## Ta4Pt (space group Fmmm)
MACE-MPA-0 (machine-learned potential) results
cell volume per atom: 18 A^3/atom

## CdO6PdPt2 (space group Cmmm)
r2SCAN meta-GGA results
stiffness matrix element C11: 373 GPa
stiffness matrix element C12: 171 GPa
stiffness matrix element C13: 119 GPa
stiffness matrix element C22: 346 GPa
stiffness matrix element C23: 153 GPa
stiffness matrix element C33: 326 GPa

## Fr4S5Sb2 (space group Cm)
r2SCAN+rVV10 results
mean atoms-in-molecules (AIM) basin volume for Fr: 43.4 Å^3
mean atoms-in-molecules (AIM) basin volume for Sb: 33.6 Å^3
mean atoms-in-molecules (AIM) basin volume for S: 37.2 Å^3

## SrMgGa2 (space group Pnma)
r2SCAN meta-GGA results
ε2^inter(3 eV): 14
ε2^inter(5 eV): 4.7